Calculated properties

Task: estimate the PET-OMAD-S (machine-learned potential) result for Ta4Re2MoIr [No. 47] (remark: doubtful: the cell and its end members may not have kept one structure).
Answer: alloy formation enthalpy from the Pmmm parent compounds Ta4Mo3Ir and Ta4Re3Ir -13.56 meV/atom

Task: estimate the PBEsol result for a (101)-cut slab of Mg2PdSn2 (thickness ≈ 9 Å, indices referred to the ordered cell, Cd substituted for the outermost Mg).
Answer: average nearest-neighbour interatomic distance 2.701 Å, z_max − z_min of the atomic positions 7.823 Å and distance from a substituted site to the nearest host atom in the film 2.750 Å

Task: estimate the HSE06 result for a Br-for-O substitution (Br(O)) in glassy O-Sn (33.3 at.% Sn, balance O) (averaged over sites) (remark: this method failed its lab check; a learned potential made the glass; only 1 of 6 sites gave a value).
Answer: (0/+) donor level above the valence band 2.69 eV, (0/+) donor level below the conduction band -0.39 eV, (−/0) acceptor level above the valence band 2.62 eV and (−/0) acceptor level below the conduction band -0.32 eV

Q: What does r²SCAN+rVV10 give for Ge4Te3Se [No. 166]?
A: The shear modulus is 20 GPa and the elastic modulus is 48 GPa.